Simulation summary

Sc<sub>5</sub>AuSb<sub>2</sub> (Pbam) by DFT-r2SCAN → E above hull 71 meV/atom, atomisation energy per atom 4.41 eV atom⁻¹, density of states at the Fermi energy 0.73 per eV per atom, band-structure Sommerfeld coefficient γ<sub>band</sub> 13.68 mJ/(mol K²), mass per unit volume 6.03 g/cm³, formation energy per atom including spin-orbit coupling -0.844 eV atom⁻¹